Calculated properties

When Te 3d5/2 in Te$_2$Se [#160] is calculated with HSE06, the binding energy from the valence band top is 569.91 eV.